1. tetragonal Ti$_4$FeGe$_3$ (I4/mcm): r2SCAN DOS at E$_F$ 0.59 per eV per atom
2. tetragonal NH$_4$AuWSe$_4$ (I$\bar{4}$): r²SCAN+rVV10 ΔE(VB1–VB2) 0.23 eV